Calculated properties

V6CN2 (P312, #149) by GGA-PBEsol => calculated band gap 0.00 eV
ordered Al2Se0.5S2.5 (P1, #1) by r2SCAN meta-GGA => calculated band gap 3.42 eV